Calculated properties

[r²SCAN] BaPd₅Sb₃ (Cmcm), no spin: mass per unit volume = 8.79 g/cc, E_coh = 4.05 eV/atom, electronic density of states at the Fermi level N(E_F) = 0.40 per eV per atom
[GGA-PBE] La5Pb3I (P63/mcm): mass per unit volume = 7.89 g/cc, energy relative to the most stable decomposition products = -21 meV per atom, E_coh = 4.24 eV/atom, electronic density of states at the Fermi level N(E_F) = 0.75 per eV per atom
[r2SCAN+rVV10] Tl₂HfO₃ (Cmcm): mass per unit volume = 9.65 g/cc, energy relative to the most stable decomposition products = 159 meV per atom, E_coh = 5.44 eV/atom
[r2SCAN+rVV10] VO₂(ClO₂) (P2₁): mass per unit volume = 3.12 g/cc, energy relative to the most stable decomposition products = 173 meV per atom, E_coh = 4.28 eV/atom